Calculated properties

[r²SCAN] In3Se2S2 (C2/m): unit cell volume = 336.0 Å³, number of formula units Z = 2
[PBE+D3(BJ)] TaReS2Se2 (P-6m2): volume of the conventional unit cell = 115.9 Å³, number of formula units Z = 1
[HISS] In4Al3NP6 (R3m): unit cell volume (hexagonal axes, 42 atoms) = 905.5 Å³
[PET-MAD-S 1.6 (machine-learned potential)] orthorhombic perovskite potassium niobate: unit cell volume (10 atoms) = 131.0 Å³